DFT-PBE gives trigonal O3SZn4 (#156) a unit cell volume (Z = 1) of 113.1 Å³.
MS-PBEl gives trigonal Al2C2Cr3Mo (#156) a unit cell volume of 92.59 Å³, a number of formula units Z of 1 and a volume per atom of 11.57 Å³.
r²SCAN+U predicts that monoclinic CuF7FeRb (#8) has a unit cell volume (80 atoms) of 1110 Å³ and a volume per atom of 13.88 Å³.
PET-OMat-S (machine-learned potential) predicts that tetragonal Fe2O6PbSr (#123) has a unit cell volume (Z = 1) of 120.3 Å³.
MACE-MPA-0 (machine-learned potential) gives tetragonal BGaLi2S4 (#82) a unit cell volume of 282.3 Å³ and a number of formula units Z of 2.
SevenNet-0+D3(BJ) (machine-learned potential) gives tetragonal Cs3RbSe2 (#122) a unit cell volume of 1146 Å³, a number of atoms in the cell of 24 and a volume per atom of 47.73 Å³.
MACE-MPA-0 (machine-learned potential) gives monoclinic Br4InKRb2 (#10) a unit cell volume of 323.8 Å³, a number of atoms in the cell of 8 and a volume per atom of 40.48 Å³.
DFT-PBEsol gives hexagonal AuMgP (#194) a unit cell volume of 107.7 Å³, a number of formula units Z of 2 and a volume per atom of 17.95 Å³.
r²SCAN+rVV10 gives triclinic C13H14N2O3S (#2) a unit cell volume of 601.3 Å³ and a number of atoms in the cell of 66.
DFT (r2SCAN) gives trigonal C2GeSi (#156) a unit cell volume of 177.9 Å³ and a number of formula units Z of 4.
rMS-RPBEl gives rhombohedral AsRbSn (#160) a unit cell volume (hexagonal axes) of 319.5 Å³, a number of atoms in the cell of 9 and a volume per atom of 35.51 Å³.
DFT (LDA) predicts that orthorhombic N2NbTa (#44) has a unit cell volume of 83.76 Å³ and a number of formula units Z of 2.
DFT (r2SCAN) predicts that monoclinic CoFe2Pd3 (#10) has a unit cell volume of 81.49 Å³ and a number of atoms in the cell of 6.
DFT-PBEsol gives triclinic B2ClLaO4 (#2) a unit cell volume of 212.4 Å³ and a number of atoms in the cell of 16.
r²SCAN+U gives hexagonal Co3MnO8 (#186) a unit cell volume (24 atoms) of 229.0 Å³ and a volume per atom of 9.540 Å³.
r²SCAN+rVV10 predicts that Sr2Mg2Sb2Te (R-3m) has a unit cell volume (hexagonal axes, 21 atoms) of 672.0 Å³.
DFT (r2SCAN) gives monoclinic BaLi2SSe2SiTe (#8) a unit cell volume of 417.7 Å³ and a number of atoms in the cell of 16.
PET-OMat-S (machine-learned potential) predicts that tetragonal Al2Co5La (#139) has a unit cell volume (Z = 2) of 215.2 Å³.
DFT-PBEsol predicts that orthorhombic Cd3MgSe4 (#65) has a unit cell volume (16 atoms) of 350.8 Å³ and a volume per atom of 21.92 Å³.
r²SCAN+rVV10 predicts that ZnTcO3F3 (P21) has a unit cell volume (16 atoms) of 197.0 Å³.
hybrid DFT (HSE06) gives rhombohedral S3SeZn4 (#160) a unit cell volume (hexagonal axes, 24 atoms) of 497.5 Å³.
HSE06+D3 predicts that orthorhombic Br3F (#36) has a unit cell volume of 502.1 Å³, a number of atoms in the cell of 16 and a volume per atom of 31.38 Å³.
PET-OMat-S (machine-learned potential) gives cubic C5Si3 (#215) a unit cell volume of 74.20 Å³ and a number of formula units Z of 1.
DFT (r2SCAN) gives chalcopyrite zinc silicon arsenide a unit cell volume of 343.4 Å³ and a number of atoms in the cell of 16.